First-principles data

AgCd2AlS4 (space group No. 121) | at 0 K, r2SCAN+rVV10 | maximum clamped Pockels coefficient r^S: 2.86 pm/V | maximum clamped electro-optic figure of merit n³r: 35.3 pm/V | max. n³r^S/ε (ε parallel to the field): 4.20 pm/V